Simulation summary

| Crystal | Symmetry | Functional | Result |
|---|---|---|---|
| Sc3RhAl3Si2 | P-62m | r²SCAN | electron–phonon coupling constant λ 0.29; share of the total EPC constant due to the three lowest-frequency phonon branches 26 %; critical temperature for superconductivity 0.00 K; Tc (anisotropic) 0.00 K; electronic specific heat coefficient γ including electron-phonon enhancement 8.2 mJ/(K² mol of formula units); spin-summed Fermi-level DOS 0.30 per eV per atom |
| LaOsSi3 | I4mm | r²SCAN | electron–phonon coupling constant λ 0.53; share of the total EPC constant due to the three lowest-frequency phonon branches 22 %; critical temperature for superconductivity 2.0 K; Tc (anisotropic) 2.4 K; McMillan Tc 2.2 K; Allen–Dynes Tc 2.3 K |
| YRu2Si2 | I4/mmm | r²SCAN | electron–phonon coupling constant λ 0.29; share of the total EPC constant due to the three lowest-frequency phonon branches 31 %; critical temperature for superconductivity 0.00 K; Tc (anisotropic) 0.00 K; electronic specific heat coefficient γ including electron-phonon enhancement 6.2 mJ/(K² mol of formula units); spin-summed Fermi-level DOS 0.41 per eV per atom |
| Mg3PtAu2 | P4/mmm | r²SCAN | electron–phonon coupling constant λ 0.33; share of the total EPC constant due to the three lowest-frequency phonon branches 42 %; critical temperature for superconductivity 0.00 K; Tc (anisotropic) 0.00 K; electronic specific heat coefficient γ including electron-phonon enhancement 5.3 mJ/(K² mol of formula units); spin-summed Fermi-level DOS 0.28 per eV per atom |
| L21 Cu2HfAl | - | r²SCAN | electron–phonon coupling constant λ 0.33; share of the total EPC constant due to the three lowest-frequency phonon branches 59 %; critical temperature for superconductivity 0.00 K; Tc (anisotropic) 0.00 K; electronic specific heat coefficient γ including electron-phonon enhancement 3.6 mJ/(K² mol of formula units); spin-summed Fermi-level DOS 0.29 per eV per atom |
| CaPd2Al3 | P6/mmm | r²SCAN | electron–phonon coupling constant λ 0.35; share of the total EPC constant due to the three lowest-frequency phonon branches 11 %; critical temperature for superconductivity 0.00 K; Tc (anisotropic) 0.12 K; electronic specific heat coefficient γ including electron-phonon enhancement 7.3 mJ/(K² mol of formula units); spin-summed Fermi-level DOS 0.38 per eV per atom |
| VPt3 | Pm-3m | GGA-PBEsol | electron-phonon coupling strength in the minority spin channel 0.10; minority-spin transport electron-phonon coupling constant 0.11 |
| Mg2Ni3Ga | R-3m | r²SCAN | electron–phonon coupling constant λ 0.15; share of the total EPC constant due to the three lowest-frequency phonon branches 21 %; critical temperature for superconductivity 0.00 K; Tc (anisotropic) 0.00 K; electronic specific heat coefficient γ including electron-phonon enhancement 5.9 mJ/(K² mol of formula units); spin-summed Fermi-level DOS 0.36 per eV per atom |
| ScCuGa2 | Cmcm | r²SCAN | electron–phonon coupling constant λ 0.33; share of the total EPC constant due to the three lowest-frequency phonon branches 28 %; critical temperature for superconductivity 0.00 K; Tc (anisotropic) 0.00 K; electronic specific heat coefficient γ including electron-phonon enhancement 4.7 mJ/(K² mol of formula units); spin-summed Fermi-level DOS 0.37 per eV per atom |
| Ta2VSe2S4 | R3m | GGA-PBEsol | electron-phonon coupling strength in the minority spin channel 1.46; minority-spin transport electron-phonon coupling constant 1.57 |
| NdCuSi | P63/mmc | r²SCAN | electron–phonon coupling constant λ 0.31; share of the total EPC constant due to the three lowest-frequency phonon branches 25 %; Tc (superconducting, no 4f moments) 0.00 K; Tc (anisotropic gap, no 4f moments) 0.00 K; electronic specific heat coefficient γ including electron-phonon enhancement 4.1 mJ/(K² mol of formula units); spin-summed Fermi-level DOS 0.44 per eV per atom |
| HoCuGe | P63mc | r²SCAN | electron–phonon coupling constant λ 0.12; share of the total EPC constant due to the three lowest-frequency phonon branches 21 %; Tc (superconducting, no 4f moments) 0.00 K; Tc (anisotropic gap, no 4f moments) 0.00 K; electronic specific heat coefficient γ including electron-phonon enhancement 1.0 mJ/(K² mol of formula units); spin-summed Fermi-level DOS 0.13 per eV per atom |
| ZrNbB4 | P6/mmm | r²SCAN | electron–phonon coupling constant λ 0.37; share of the total EPC constant due to the three lowest-frequency phonon branches 36 %; critical temperature for superconductivity 0.39 K; Tc (anisotropic) 0.43 K; McMillan Tc 0.46 K; Allen–Dynes Tc 0.47 K |
| Zr4GaN2 | Cmcm | r²SCAN | electron–phonon coupling constant λ 0.34; share of the total EPC constant due to the three lowest-frequency phonon branches 17 %; critical temperature for superconductivity 0.10 K; Tc (anisotropic) 0.11 K; McMillan Tc 0.12 K; Allen–Dynes Tc 0.12 K |
| ZrNi4P2 | P42/mnm | r²SCAN | electron–phonon coupling constant λ 0.42; share of the total EPC constant due to the three lowest-frequency phonon branches 13 %; critical temperature for superconductivity 0.56 K; Tc (anisotropic) 0.91 K; McMillan Tc 0.64 K; Allen–Dynes Tc 0.65 K |
| Ta2N | P-31m | r²SCAN | electron–phonon coupling constant λ 0.40; share of the total EPC constant due to the three lowest-frequency phonon branches 39 %; critical temperature for superconductivity 0.34 K; Tc (anisotropic) 0.41 K; McMillan Tc 0.37 K; Allen–Dynes Tc 0.38 K |